At the MACE-MPA-0 (machine-learned potential) level, Al2PAs [R3m] shows a cell volume V (hexagonal axes, 12 atoms) of 263.2 Å³.

According to r²SCAN, Pm₂NpN₄ [No. 55] has a cell volume V of 210.3 Å³ and a number of atoms in the cell of 14.

According to mBEEF, Na₅CuN₂ [No. 139] has a conventional cell volume (16 atoms) of 360.0 Å³.

At the WC level, strontium copper tungstate (Sr₂CuWO₆) [No. 87] (remark: doubtful) shows a conventional cell volume (Z = 2) of 246.9 Å³.

At the r2SCAN+rVV10 level, CuZnMnVSe4 [I-4] shows a volume of the conventional unit cell (Z = 2) of 362.9 Å³.

According to TPSS, C [Ia-3] has a unit cell volume (16 atoms) of 89.52 Å³.

According to GGA-PBEsol, Rb₂TlTaSe₄ [No. 121] has a unit cell volume of 527.6 Å³ and a number of atoms in the cell of 16.

At the GGA-PBEsol level, CaLa₄N₄ [No. 87] shows a cell volume of 354.4 Å³, a number of formula units Z of 2 and a volume per atom of 19.69 Å³.

At the r²SCAN level, Rh₃In [No. 194] shows a cell volume (8 atoms) of 120.9 Å³.

At the PET-MAD-S 1.6+D3(BJ) (machine-learned potential) level, Cu2ZnSnS4 [I-4] shows a unit-cell volume (Z = 2) of 312.5 Å³.

At the GGA-PBEsol level, KLaSTe [R3m] shows a volume of the unit cell (hexagonal axes, 12 atoms) of 390.7 Å³.

At the GGA-PBEsol level, Ba₂Cu₂ZnO₂S₂ [No. 139] shows a volume of the conventional unit cell of 302.8 Å³ and a number of atoms in the cell of 18.

At the r²SCAN level, Ti6ZnGa [Fm-3m] shows a unit cell volume of 516.8 Å³, a number of formula units Z of 4 and a volume per atom of 16.15 Å³.

At the r2SCAN+rVV10 level, AgMgVO₄ [No. 63] shows a cell volume (28 atoms) of 334.3 Å³ and a volume per atom of 11.94 Å³.

According to r²SCAN, Li₃Sc(BO₃)₂ [No. 14] has a conventional cell volume of 229.9 Å³ and a number of atoms in the cell of 24.

According to PET-OMAD-S (machine-learned potential), LaRhSn₃ [No. 107] has a unit-cell volume of 243.2 Å³ and a number of formula units Z of 2.

At the r²SCAN level, CsLu₂CuSe₄ [No. 63] shows a volume of the conventional unit cell (32 atoms) of 841.9 Å³ and a volume per atom of 26.31 Å³.

At the GGA-PBE level, eta-Nb₃Cr₃C shows a unit cell volume of 1544 Å³ and a number of atoms in the cell of 112.

At the r2SCAN+rVV10 level, Sc₂SiP [No. 63] shows a unit cell volume (16 atoms) of 295.4 Å³ and a volume per atom of 18.46 Å³.

According to r²SCAN, PaPdGa4Sn [Pmm2] has a cell volume V (Z = 1) of 136.6 Å³.

According to HSEsol, rutile-type zirconium(IV) oxide has a unit cell volume of 75.30 Å³ and a number of atoms in the cell of 6.

At the SOGGA level, MgPt₂In [No. 123] shows a unit-cell volume of 65.22 Å³ and a number of formula units Z of 1.

According to optB88-vdW, CaCdBiF [No. 129] has a unit cell volume of 181.1 Å³ and a number of formula units Z of 2.

At the BLYP level, HfZr₂CoNi₂Al₃ [No. 38] shows a unit cell volume of 295.5 Å³ and a number of atoms in the cell of 18.

At the r2SCANh level, CdHgSeTe [No. 156] shows a unit-cell volume of 255.7 Å³ and a number of formula units Z of 2.

At the DFT-LDA level, Mg3PbS4 [Pm-3m] shows a unit cell volume of 156.4 Å³ and a number of formula units Z of 1.

At the r2SCAN+rVV10 level, Bi₂O₂(BO₃) [No. 36] shows a cell volume (32 atoms) of 401.9 Å³ and a volume per atom of 12.56 Å³.

At the r2SCAN+D3 level, rutile zinc(II) fluoride [No. 136] shows a unit cell volume of 68.64 Å³ and a number of atoms in the cell of 6.

At the GGA-PBEsol level, V₂Nb₄C₃ [No. 164] shows a unit-cell volume of 115.1 Å³ and a number of formula units Z of 1.

According to r2SCAN+rVV10, rock salt germanium(II) selenide has a unit cell volume of 175.4 Å³, a number of formula units Z of 4 and a volume per atom of 21.92 Å³.

At the PET-OMat-S (machine-learned potential) level, Na₄Zn₂CS₂ [No. 123] shows a volume of the unit cell of 173.9 Å³ and a number of atoms in the cell of 9.

At the r²SCAN level, TiW₂AlC₂ [No. 194] shows a unit cell volume of 144.8 Å³ and a number of formula units Z of 2.